Calculated properties

tetragonal AgGaSeS in #115 ((2,2) superlattice) was studied in HSE06, where its C44 equals 26.33 GPa, its Poisson's ratio (Voigt–Reuss–Hill average) equals 0.339, its longitudinal sound velocity vl (polycrystalline) equals 4.166 km/s, its polycrystalline shear wave velocity equals 2.056 km/s and its Debye temperature derived from elastic moduli equals 240.5 K.
Within r²SCAN, monoclinic TiSnO4 in #8 (temperature: 600 K) is found to have a κL of 4.5 W/m·K, a κL (isotopically pure) of 4.6 W/m·K, a lattice thermal conductivity of a polycrystal with 100 nm grains of 3.7 W/m·K, a thermal diffusivity α (lattice only) of 1.4 mm²/s, an isochoric heat capacity per unit volume of 3.36 MJ/(m³ K) and a heat-capacity-weighted anharmonic linewidth (% of frequency) of 5.0.
triclinic MnCr3(PO4)6 in #1 was studied in r2SCAN+U shifted to the HSE06 gap, where its zero-frequency electronic refractive index equals 3.03, its ε∞ equals 9.15, its optical constant n at 589 nm equals 1.66, its long-wavelength refractive-index anisotropy equals 0.257, its birefringence value (Δn) at λ = 589 nm equals 0.542 and its E_onset (direct absorption, α = 1/μm) equals 1.14 eV.
tetragonal BiSeO in #139 (uniaxial strain ε = +2% along [001]) was studied in r²SCAN (remark: without LO-TO splitting), where its maximum zone-center phonon frequency (no LO-TO splitting) equals 397 1/cm.
rhombohedral Sc3Te4 in #160 was studied in r2SCAN+rVV10, where its rigidity modulus equals 18 GPa and its Young's modulus equals 46 GPa.
A Mn-on-Th substitution (Mn_Th) in tetragonal thorium nitride iodide (ThNI) in #129 was studied in HSE06, where its ε(+/0) − Ev equals 0.16 eV, its Ec − ε(+/0) equals 3.56 eV, its ε(0/-) − Ev equals 0.24 eV, its Ec − ε(0/-) equals 3.47 eV, its ε(-/2-) − Ev equals 2.56 eV and its Ec − ε(-/2-) equals 1.15 eV.
Within r²SCAN, tetragonal Sc8Al in #139 is found to have an average Bader volume per Sc atom of 21.0 Å3 and an average Bader volume per Al atom of 37.4 Å3.
Within r²SCAN, orthorhombic LaInGaSn in #47 is found to have a La 5d partial density of states at the Fermi level per eV per La atom of 0.47, a La 4f partial density of states at the Fermi level per eV per La atom of 0.13, an In 5s partial density of states at the Fermi level per eV per In atom of 0.067, an In 5p partial density of states at the Fermi level per eV per In atom of 0.31, a Ga 4s partial density of states at the Fermi level per eV per Ga atom of 0.089 and a Ga 4p partial density of states at the Fermi level per eV per Ga atom of 0.28.
Within r²SCAN, monoclinic Mg4Ni2In3 in #12 is found to have an E_form of -0.2 eV/atom.
Within r²SCAN, a neutral Te vacancy in Hf6PtTe2 in P31m (27-atom cell) is found to have an electronic DOS in a window of about ±0.4 eV centered on the Fermi energy of 0.671 states/eV per atom.
Within r²SCAN, cubic GaSi23 in #223 is found to have a gallium phonon band centre of 22 1/cm and a silicon phonon band centre of 319 1/cm.
Within r²SCAN, hexagonal Hf3Ir2AuAl3 in #189 is found to have a ρλ product along the least favorable axis of 658 ×10⁻¹⁶ Ω m².